First-principles data

| Compound | Symmetry | Functional | Remark | Result |
|---|---|---|---|---|
| HgZnSTe | R3m | PET-OMat-S (machine-learned potential) | - | unit cell volume (hexagonal axes) 338.1 Å³; number of formula units Z 3; volume per atom 28.18 Å³ |
| SrMnGeO5 | Cmce, No. 64 | r²SCAN+U | - | unit cell volume (64 atoms) 732.2 Å³ |
| LaYAgZn | F-43m, No. 216 | AM05 | - | cell volume 387.0 Å³; number of atoms in the cell 16 |
| Al6P3SbAs2 | Cm, No. 8 | MACE-MPA-0 (machine-learned potential) | - | unit-cell volume (Z = 2) 549.1 Å³ |
| ordered Si0.5Ge0.5 | I-4m2, No. 119 | r²SCAN | - | conventional cell volume (4 atoms) 67.69 Å³; volume per atom 16.92 Å³ |
| CePt | Cmcm, No. 63 | HSEsol | - | volume of the unit cell (8 atoms) 190.4 Å³ |
| ZrTiNi2Ge4 | P4mm, No. 99 | r²SCAN | - | unit cell volume 122.6 Å³; number of formula units Z 1; volume per atom 15.33 Å³ |
| CrGe2Se3 | Immm | r²SCAN | - | unit cell volume (12 atoms) 252.4 Å³ |
| cesium pertechnetate | Pnma, No. 62 | r²SCAN | - | volume of the conventional unit cell 487.2 Å³; number of atoms in the cell 24 |
| Be2AsP7 | P1 | TM | - | unit cell volume 170.5 Å³; number of formula units Z 1; volume per atom 17.05 Å³ |
| Mg2MoO5 | Cmcm, No. 63 | MACE-MPA-0 (machine-learned potential) | - | unit-cell volume 396.7 Å³; number of atoms in the cell 32 |
| GdNiAs | P63/mmc, No. 194 | SevenNet-0 (machine-learned potential) | - | unit cell volume 112.9 Å³; number of formula units Z 2; volume per atom 18.82 Å³ |
| Cs2BeGeTe4 | C2/c, No. 15 | r²SCAN+rVV10 | - | conventional cell volume (Z = 8) 2372 Å³; volume per atom 37.07 Å³ |
| CaMgF4 | P4/mmm, No. 123 | PBE | - | unit cell volume 72.94 Å³; number of formula units Z 1 |
| scandium niobate | I41md, No. 109 | r²SCAN | - | unit cell volume 285.4 Å³; number of atoms in the cell 24 |
| LaNi2In | Pmma | PBEsol | - | conventional cell volume 149.7 Å³; number of formula units Z 2; volume per atom 18.71 Å³ |
| Ta8Cr | I4/mmm, No. 139 | r²SCAN+rVV10 | - | volume of the conventional unit cell 309.4 Å³; number of atoms in the cell 18 |
| C10H6Se2 | P-1, No. 2 | rVV10 | - | unit cell volume (Z = 2) 418.8 Å³; volume per atom 11.63 Å³ |
| BeHg6Te7 | R3m | HISS | - | unit cell volume (hexagonal axes, 42 atoms) 1379 Å³ |
| SbAlP2 | P-4m2 | SevenNet-l3i5 (machine-learned potential) | - | unit cell volume 100.4 Å³; number of formula units Z 1; volume per atom 25.10 Å³ |
| K2InGaTe4 | I-4, No. 82 | HSE06 | - | unit-cell volume (16 atoms) 627.6 Å³; volume per atom 39.23 Å³ |
| TaPd2Zn | Fmmm, No. 69 | PBEsol | doubtful: it relaxed to a cell whose proportions differ from the given one's by over 8% | unit cell volume 236.7 Å³; number of atoms in the cell 16 |
| Cu3Mn4F14 | P3, No. 143 | r²SCAN | - | unit cell volume (Z = 1) 256.2 Å³ |
| Ti2MoSb | P4/mmm, No. 123 | PBEsol | - | volume of the unit cell (4 atoms) 67.22 Å³ |